Calculated properties

r²SCAN + SOC gives orthorhombic SrHF (strontium hydride fluoride) in Pnma, No. 62 a valence-band spin splitting of 0.00 meV, a coefficient α of the SOC-induced valence-band spin splitting of 0.00 eV Å, a conduction band spin-splitting energy of 0.00 meV and a CB spin-splitting coefficient α of 0.00 eV Å.
r²SCAN + SOC predicts that Sr3CdBr6Cl2 in C2/m has a valence-band spin splitting of 0.00 meV, a coefficient α of the SOC-induced valence-band spin splitting of 0.00 eV Å, a conduction band spin-splitting energy of 0.00 meV and a CB spin-splitting coefficient α of 0.00 eV Å.
r²SCAN + SOC predicts that trigonal CdO (cadmium oxide) in P3m1, No. 156 has a valence-band spin splitting of 0.00 meV, a coefficient α of the SOC-induced valence-band spin splitting of 0.38 eV Å, a conduction band spin-splitting energy of 0.00 meV and a CB spin-splitting coefficient α of 0.24 eV Å.
r²SCAN + SOC predicts that orthorhombic V2Te2O9 in Fdd2, No. 43 has a valence-band spin splitting of 2 meV, a conduction band spin-splitting energy of 4 meV and a CB spin-splitting coefficient α of 0.06 eV Å.
r²SCAN + SOC gives rhombohedral RbNi2Se3 in R-3m, No. 166 a valence-band spin splitting of 0.00 meV, a coefficient α of the SOC-induced valence-band spin splitting of 0.00 eV Å, a conduction band spin-splitting energy of 0.00 meV and a CB spin-splitting coefficient α of 0.00 eV Å.
r²SCAN + SOC predicts that Li(N2H4)2(BH4) in Pca21 has a valence-band spin splitting of 0.00 meV and a conduction band spin-splitting energy of 0.00 meV.
r²SCAN + SOC gives rhombohedral In3O3N in R-3m, No. 166 a valence-band spin splitting of 0.00 meV, a coefficient α of the SOC-induced valence-band spin splitting of 0.00 eV Å, a conduction band spin-splitting energy of 0.00 meV and a CB spin-splitting coefficient α of 0.00 eV Å.
r²SCAN + SOC predicts that rhombohedral K2HgGeBr6 in R3, No. 146 has a valence-band spin splitting of 0.00 meV and a conduction band spin-splitting energy of 0.00 meV.